Sc3As (Cmcm) was studied in r2SCAN meta-GGA (remark: the magnetic order is undecided), where its net moment equals 0.87 μB/formula unit.
Li2Ni2MoO5 (P-1) was studied in r2SCAN+U, where its net moment equals 2.0 μB/formula unit.
Within r2SCAN meta-GGA, Re4RuAl2 (I4/mmm) is found to have a net moment of 0.00 μB/formula unit.
CoAu$_2$Ga$_2$ (P3m1) was studied in OFR2 (remark: another spin order may be lower), where its net moment equals 0.91 μB/formula unit.
Within r2SCAN+rVV10, Tl$_2$NiF$_4$ (I4/mmm) is found to have a net moment of 0.00 μB/formula unit.
moncheite (PtTe$_2$) was studied in r2SCAN+D4, where its net moment equals 0.00 μB/formula unit.
NaBeBN$_2$ (Pbcm) was studied in r2SCAN meta-GGA, where its net moment equals 0.00 μB/formula unit.
spinel CdCr$_2$Se$_4$ was studied in GGA-PBEsol, where its net moment equals 6.00 μB/formula unit.
Within LAK, CoFe$_2$O$_4$ (Fd$\bar{3}$m) is found to have a net moment of 8.00 μB/formula unit.
Within r2SCAN+rVV10, Ag3SbS4 (C2) is found to have a net moment of 0.00 μB/formula unit.
Rb2Te3 (Immm) was studied in r2SCAN meta-GGA, where its net moment equals 0.00 μB/formula unit.
Within r2SCAN meta-GGA, Sr$_4$RuNbO$_8$ (Cmmm) is found to have a net moment of 0.00 μB/formula unit.
Na2AcAuO2 (P-3m1) was studied in r2SCAN meta-GGA, where its net moment equals 0.00 μB/formula unit.
Eu$_2$Pd$_2$Ag (C2/c) was studied in PBEsol+U (remark: another spin order may be lower), where its net moment equals 14.23 μB/formula unit.
Within GGA-PBEsol, RuO$_4$ (I$\bar{4}$3m) is found to have a net moment of 0.00 μB/formula unit.
Within TASK, DyAgSb$_2$ (P4/nmm) (remark: other calculations of this phase find no net moment) is found to have a net moment of 4.85 μB/formula unit.